vdW-DF gives rhombohedral ScIn₂GaO₆ (R3, #146) a cell volume (hexagonal axes, Z = 3) of 379.8 Å³.
GFN1-xTB (tight binding) predicts that Ge2Sn (P-3m1) has a cell volume of 162.1 Å³ and a number of formula units Z of 2.
PET-MAD-S 1.6 (machine-learned potential) predicts that PdF3 (P321) has a cell volume (12 atoms) of 172.9 Å³.
HSE06 predicts that triclinic BaAl₂SiS₆ (P1, #1) has a cell volume of 232.5 Å³, a number of atoms in the cell of 10 and a volume per atom of 23.25 Å³.
PET-OMat-S (machine-learned potential) predicts that tetragonal CoPtMn₂ (I4̄m2, #119) has a cell volume (Z = 2) of 103.3 Å³.
r²SCAN predicts that monoclinic SrSi₂O₅ (C2/c, #15) has a cell volume (Z = 12) of 1344 Å³.
PBE predicts that CaZrNb2N4 (R-3m) has a cell volume (hexagonal axes, 24 atoms) of 283.7 Å³ and a volume per atom of 11.82 Å³.
r²SCAN predicts that Ag2NiCoO4 (P2/m) has a cell volume of 88.80 Å³, a number of formula units Z of 1 and a volume per atom of 11.10 Å³.
r²SCAN gives KW6N9 (P-62m) a cell volume (Z = 1) of 211.0 Å³.
r²SCAN predicts that orthorhombic BeCu₂SiSe₄ (Amm2, #38) has a cell volume (Z = 2) of 316.7 Å³.
HSE06 gives trigonal NaLi₂LaP₂ (P3̄m1, #164) a cell volume of 114.0 Å³ and a number of atoms in the cell of 6.
r²SCAN gives Sc2ZnGa3Al9Si (Pmmm) a cell volume (Z = 1) of 261.1 Å³ and a volume per atom of 16.32 Å³.
OFR2 gives tetragonal BaSrCa₄La₂Ni₂ (I4/mmm, #139) a cell volume of 711.6 Å³ and a number of atoms in the cell of 20.
r²SCAN+rVV10 predicts that beta-boron trioxide has a cell volume (20 atoms) of 147.4 Å³.
PET-OMAD-S (machine-learned potential) gives rhombohedral Zn₆S₅Se (R3m, #160) a cell volume (hexagonal axes) of 710.2 Å³, a number of atoms in the cell of 36 and a volume per atom of 19.73 Å³.
SevenNet-0 (machine-learned potential) gives tetragonal Li₂BaNb₂O₇ (I4/mmm, #139) a cell volume of 302.9 Å³, a number of formula units Z of 2 and a volume per atom of 12.62 Å³.
r²SCAN predicts that CsCl-type CaHg has a cell volume of 52.80 Å³ and a number of atoms in the cell of 2.
r²SCAN+U+rVV10 gives orthorhombic Ni₂Al₂O₅ (Pmma, #51) a cell volume (72 atoms) of 671.8 Å³.
PBEsol gives cubic copper (Fm3̄m, #225) a cell volume of 46.18 Å³ and a number of atoms in the cell of 4.
HISS gives trigonal GaB₂P₃ (P3m1, #156) a cell volume of 84.61 Å³, a number of atoms in the cell of 6 and a volume per atom of 14.10 Å³.
r²SCAN gives tetragonal Pd₄NiCu₃ (P4/mmm, #123) a cell volume (8 atoms) of 105.3 Å³.
PBE0 predicts that tetragonal Ag₂ScGaSe₄ (I4̄, #82) has a cell volume (16 atoms) of 424.0 Å³.
MACE-MPA-0 (machine-learned potential) gives tetragonal CoPdMn (I4mm, #107) (remark: not the ground state; doubtful: it relaxed to a cell whose proportions differ from the given one's by over 8%) a cell volume of 80.60 Å³ and a number of formula units Z of 2.
rVV10 gives trigonal Hf₂TiS₂Se₄ (P3m1, #156) a cell volume (9 atoms) of 213.4 Å³.